Calculated properties

nickel disulfide (NiS2) (Fd-3m, no. 227) by a learned potential, quasi-harmonic to first order, at constant pressure, on a structure that the potential relaxed and DFT didn't → constant-pressure heat capacity at 300 K from a machine-learning potential 64.8 J/(mol K) [experimental value: NiS2 (Pa-3): heat capacity 70.6 J/(mol K) (298 K)]
MnCd15Sn16As24P8 (P1, no. 1) by a learned potential, quasi-harmonic to first order, at constant pressure, without any electrons' part, on a structure that the potential relaxed and DFT didn't → constant-pressure heat capacity at 300 K from a machine-learning potential 1504 J/(mol K)
ScAlCO (R-3m, no. 166) by a learned potential, quasi-harmonic to first order, at constant pressure, without any electrons' part, on a structure that the potential relaxed and DFT didn't → constant-pressure heat capacity at 300 K from a machine-learning potential 70.8 J/(mol K)
BiPtRhIrO6 (P2/m, no. 10) by a learned potential, quasi-harmonic to first order, at constant pressure, without any electrons' part, on a structure that the potential relaxed and DFT didn't → constant-pressure heat capacity at 300 K from a machine-learning potential 187 J/(mol K)
L21 ScAu2Al by a learned potential, quasi-harmonic to first order, at constant pressure, without any electrons' part, on a structure that the potential relaxed and DFT didn't → constant-pressure heat capacity at 300 K from a machine-learning potential 98.4 J/(mol K)
beryllium manganese aluminum oxide (BeMnAl2O6) (Pnma, no. 62) by a learned potential, quasi-harmonic to first order, at constant pressure, without any electrons' part, on a structure that the potential relaxed and DFT didn't → constant-pressure heat capacity at 300 K from a machine-learning potential 157 J/(mol K)
YPtSbO6 (P312, no. 149) by a learned potential, quasi-harmonic to first order, at constant pressure, without any electrons' part, on a structure that the potential relaxed and DFT didn't → constant-pressure heat capacity at 300 K from a machine-learning potential 162.9 J/(mol K)
W7Mo24Pt (Fm-3m) by a learned potential, quasi-harmonic to first order, at constant pressure, without any electrons' part, on a structure that the potential relaxed and DFT didn't → constant-pressure heat capacity at 300 K from a machine-learning potential 749 J/(mol K)
magnesium dititanate (MgTi2O5) (Cmcm, no. 63) by a learned potential, quasi-harmonic to first order, at constant pressure, without any electrons' part, on a structure that the potential relaxed and DFT didn't → constant-pressure heat capacity at 300 K from a machine-learning potential 146.4 J/(mol K) [experimental value: heat capacity 146.86 J/(mol K) (298 K, low-temperature calorimetry)]
Mg2GaSbN4 (Pc) by a learned potential, quasi-harmonic to first order, at constant pressure, without any electrons' part, on a structure that the potential relaxed and DFT didn't → constant-pressure heat capacity at 300 K from a machine-learning potential 142.4 J/(mol K)
germanium dioxide (GeO2) (P21/c, no. 14) by a learned potential, quasi-harmonic to first order, at constant pressure, without any electrons' part, on a structure that the potential relaxed and DFT didn't → constant-pressure heat capacity at 300 K from a machine-learning potential 49.8 J/(mol K) [experimental value: GeO2 (hexagonal, P3121): heat capacity 52.1 J/(mol K)]
PrNi intermetallic (Cmcm, no. 63) by a learned potential, quasi-harmonic to first order, at constant pressure, on a structure that the potential relaxed and DFT didn't → constant-pressure heat capacity at 300 K from a machine-learning potential 49.4 J/(mol K)
Sr2HfS4 (Pbam) by a learned potential, quasi-harmonic to first order, at constant pressure, without any electrons' part, on a structure that the potential relaxed and DFT didn't → constant-pressure heat capacity at 300 K from a machine-learning potential 164.5 J/(mol K)
La3AsS2 (I4/mmm, no. 139) by a learned potential, quasi-harmonic to first order, at constant pressure, without any electrons' part, on a structure that the potential relaxed and DFT didn't → constant-pressure heat capacity at 300 K from a machine-learning potential 143.4 J/(mol K)
Ba2La2ZnW2O12 (R-3, no. 148) by a learned potential, quasi-harmonic to first order, at constant pressure, on a structure that the potential relaxed and DFT didn't → constant-pressure heat capacity at 300 K from a machine-learning potential 384 J/(mol K)
titanium vanadium molybdenum boride (Ti3V2MoB12) (P6/mmm, no. 191) by a learned potential, quasi-harmonic to first order, at constant pressure, without any electrons' part, on a structure that the potential relaxed and DFT didn't → constant-pressure heat capacity at 300 K from a machine-learning potential 274 J/(mol K)
β-zinc tetraborate (ZnB4O7) by a learned potential, quasi-harmonic to first order, at constant pressure, without any electrons' part, on a structure that the potential relaxed and DFT didn't → constant-pressure heat capacity at 300 K from a machine-learning potential 149 J/(mol K)
yttrium gallium oxide (YGaO3) (P63cm, no. 185) by a learned potential, quasi-harmonic to first order, at constant pressure, on a structure that the potential relaxed and DFT didn't → constant-pressure heat capacity at 300 K from a machine-learning potential 97.5 J/(mol K)
lanthanum magnesium nickel oxide (La2MgNiO6) (R-3, no. 148) by a learned potential, quasi-harmonic to first order, at constant pressure, without any electrons' part, on a structure that the potential relaxed and DFT didn't → constant-pressure heat capacity at 300 K from a machine-learning potential 195 J/(mol K)